Calculated properties

compound  symmetry  functional  result
Na2AlF5  P4/mmm  WC  average volume per atom 13.8 Å3/atom
Ag6MnSe4  I-42m  r²SCAN  calculated Eg 0.00 eV
BaPt3In4  P4/mmm  r²SCAN  mean Bader charge on barium atoms 1.33 e; mean Bader charge on platinum atoms -1.24 e; mean Bader charge on indium atoms 0.60 e
Sc4N2Se3  C2/m  r2SCAN shifted to the HSE06 gap  long-wavelength index of refraction 2.67; optical permittivity ε_opt 7.11; RI at 589 nm 2.90; static electronic birefringence 0.087; birefringence at 589 nm 0.163; direct absorption onset at α = 1 μm⁻¹ 2.58 eV